Simulation summary

| Formula | Space group | System | Theory | Remark | Result |
|---|---|---|---|---|---|
| ErCoSi (001) | No. 62 | Er-terminated, with Si beneath | DFT-r2SCAN | 4f moments left out | moment within spheres of topmost atoms (Co) 1.47 μB |
| La<sub>4</sub>Pd<sub>3</sub>Ga | No. 25 | - | DFT-r2SCAN | - | formation energy -0.78 eV/atom |
| TaPtSe<sub>3</sub>Te | No. 8 | under biaxial strain of +2% in the (100) plane | rev-vdW-DF2 | - | volume 23.8 Å³/atom |
| TaRu3 | Pm-3m | - | DFT-r2SCAN | - | superconducting gap 0.97 meV; gap spread 59 %; London penetration depth 33 nm; coherence length 74 nm; Sommerfeld coefficient with phonon enhancement 16 mJ/(K² mol of formula units); states of both spins at Fermi level 0.97 per eV per atom |
| Ca<sub>2</sub>TaO<sub>4</sub> | No. 139 | at 2 gigapascals | DFT-HSE06 | - | volume 13.3 Å³/atom |
| Ba<sub>2</sub>MnUO<sub>6</sub> | No. 225 | - | r2SCAN+U | - | site moments (Mn) 4.16 μB; site moments (U) 0.22 μB |
| Ti<sub>4</sub>PdZn | No. 123 | - | DFT-r2SCAN | - | root mean square Fermi speed 0.33 ×10⁶ m/s; coupling weighted logarithmic mean phonon energy 17 meV; coupling weighted root mean square phonon energy 22 meV; lambda times mean square phonon energy 190 meV²; phonon energy below which half of lambda lies 17 meV; highest phonon energy 39 meV |
| HgCrIrO<sub>6</sub> | No. 5 | - | DFT-r2SCAN | - | field gradient Vzz (Cr) -1.10 ×10²¹ V/m²; field gradient's asymmetry (Cr) 0.52; quadrupole coupling size (Cr) 3.97 MHz; highest NQR line (Cr) 2.07 MHz |
| Mg<sub>5</sub>PdZn | No. 123 | - | DFT-PBEsol | - | lowest optical phonon at the zone centre (negative if imaginary) 93.37 cm⁻¹ |
| K2AgVSe4 | Fddd | (100) surface, 7.3 Å film | HISS | doubtful | surface electron affinity 3.67 eV |
| LaSc2P3 | P-3m1 | - | DFT-r2SCAN | - | absorption of a small sphere in water (400 to 700 nm) 12 μm²/μm³; absorption of a small sphere in water (700 to 1350 nm) 4.6 μm²/μm³ |
| Rb2Cu9CdV6O26 | Pm | - | r2SCAN+U | - | density 4.79 g/cm³; energy above competing phases 11 meV/atom |
| monoclinic gallium(III) selenide | - | substitutional silicon on the gallium site (Si<sub>Ga</sub>), Wyck. 4a, frac. coords. 0 0.09 0, most defect-favoring growth limit | r2SCAN with HSE06 band edges | further charges may be stable | formation energy with Fermi level at valence band top (charge +1) -0.44 eV; formation energy with Fermi level at valence band top (charge -1) 3.13 eV |
| Ta8Nb2Al | P-1 | - | DFT-r2SCAN | - | interband ε2 (0.5 eV) 159; interband ε2 (0.75 eV) 72; interband ε2 (1 eV) 44; interband ε2 (1.25 eV) 32; interband ε2 (1.5 eV) 24; interband ε2 (2 eV) 17 |
| praseodymium pentaphosphide (PrP<sub>5</sub>) | No. 11 | - | DFT-r2SCAN | - | elastic constant (C44) 33.6 GPa; elastic constant (C55) 33.8 GPa; elastic constant (C66) 39.2 GPa; elastic constant (C15) -21.4 GPa; elastic constant (C25) -3.9 GPa; elastic constant (C35) -12.4 GPa |
| Ag<sub>2</sub>MgGeTe<sub>4</sub> | No. 121 | holes | HSE06+SOC | - | highest power factor over relaxation time (300 K) 5.2 ×10¹⁰ W/(m K² s); highest power factor over relaxation time (600 K) 21 ×10¹⁰ W/(m K² s); highest power factor over relaxation time (900 K) 40 ×10¹⁰ W/(m K² s) |